Calculated properties

When Ca1 Sn1 Zn1 (P63mc, no. 186) is calculated with r2SCAN, the maximum ρλ over the transport axes is 163 ×10⁻¹⁶ Ω m².